Calculated properties

At the DFT-HSE06 level, Pb2Zr3O8 (lead zirconium oxide) (C2/m, #12) shows a volume of the conventional unit cell of 423.1 Å³, a number of atoms in the cell of 26 and a volume per atom of 16.27 Å³.
According to PBEsol+D3(BJ), Ga2Al3P5 (gallium aluminum phosphide) (I-4m2, #119) has a volume of the conventional unit cell of 403.4 Å³ and a number of formula units Z of 2.